First-principles data

With optPBE-vdW, we obtain for HgCN2 [P21/c] a unit cell volume (Z = 4) of 259.9 Å³. With DFT (PBEsol), we obtain for tetragonal W₆IrPt [P4/mmm] a volume of the unit cell (Z = 1) of 122.6 Å³. With DFT (PBE), we obtain for tetragonal Na₂PtH₄ [I4/mmm] a volume of the unit cell (Z = 2) of 189.2 Å³. With SevenNet-l3i5 (machine-learned potential), we obtain for CrPAs [C2/m] a cell volume of 169.4 Å³ and a number of atoms in the cell of 12.